Within DFT-LDA, NpS (neptunium monosulfide) in Pm-3m (remark: another spin order may be lower) is found to have a magnetic moment of 4.33 μB per formula unit.
ScTbP2 in R-3m was studied in r²SCAN (remark: 4f moments left out), where its magnetic moment equals 0.00 μB per formula unit.
Within r²SCAN+U, Sr2MnNpO6 in P21/c is found to have a magnetic moment of 6.0 μB per formula unit.
TiMn5O12 in C2/m was studied in r²SCAN+U+rVV10, where its magnetic moment equals 15.00 μB per formula unit.